First-principles data

[PET-MAD-S 1.6 (machine-learned potential)] HgSbTe2 (Amm2): E_form = 0.0 eV/atom
[r²SCAN+D3(BJ)-ATM+SOC] Ce2N2Te (#164) (remark: doubtful: it includes the strain energy of another functional's geometry): E_form = -1.7 eV/atom
[r2SCAN] CrAu14Sb (Amm2): E_form = 0.0 eV/atom
[PET-OMat-S (machine-learned potential)] TaTiSi4 (#38): E_form = -0.4 eV/atom
[AM05] Cs2CaCd2S4 (#12): E_form = -1.1 eV/atom
[r2SCAN] LaScZn3 (#63): E_form = -0.3 eV/atom
[r2SCAN] Ca2Ir4ZnGa3 (#115): E_form = -0.6 eV/atom
[r²SCAN+U] Na2NiPoO6 (P-31c): E_form = -1.2 eV/atom
[r²SCAN+U] FeV4O12 (P1): E_form = -2.0 eV/atom
[r²SCAN+SOC] TlCdBiCl6 (P312): E_form = -1.2 eV/atom
[rVV10] Ca3Ni2O5 (Immm) (remark: doubtful: it includes the strain energy of another functional's geometry): E_form = -2.3 eV/atom
[r²SCAN+rVV10] RbCaSbBr6 (P312): E_form = -1.5 eV/atom
[WC] Ag6TeSe6 (R-3m) (remark: doubtful: it includes the strain energy of another functional's geometry): E_form = 0.1 eV/atom
[r2SCAN] Ca2Pt6Si (#12): E_form = -0.9 eV/atom
[r²SCAN+rVV10] SnS1−xSex (x = 0.1) (#62), disordered solid solution: E_form = -0.5 eV/atom
[PBEsol] Ta6C3N (R3): E_form = -0.8 eV/atom